Crystal & Symmetry & Functional & Result \\
\hline
Na3LiHf2Se6 & C2/m, monoclinic & r²SCAN & hole mass (along a) 0.48 m_e; hole mass (along b) 0.50 m_e; hole mass (normal to the ab plane) 4.8 m_e \\
Al2O3 & P2_1/c, monoclinic & r²SCAN & hole mass (along b) 2.7 m_e; hole mass (at 5° from a) 3.6 m_e; hole mass (at 5° from the normal to the ab plane) 6.8 m_e \\